DFT results

1. La$_{2}$OS$_{2}$ in Pnma, No. 62: r2SCAN mean on site force constant (La) 146 N/m, mean on site force constant (O) 121 N/m, mean on site force constant (S) 87 N/m
2. Rb2MnU3O11 in R-3c, at 300 K: r2SCAN+U lattice thermal conductivity (a) 2.2 W/(m K), lattice thermal conductivity (b) 2.2 W/(m K), lattice thermal conductivity (c) 2.4 W/(m K)
3. Al3Sc(111) on WSi2(101) (molybdenum disilicide structure): r2SCAN+rVV10 work of separation 2.67 J/m², work of adhesion (at most twice the metal's surface energy) 2.67 J/m², contact angle 39 degrees, spacing 1.92 Å
4. NiPO4 (nickel(III) phosphate) in Pna21, no. 33: HSE06 calculated band gap 3.0 eV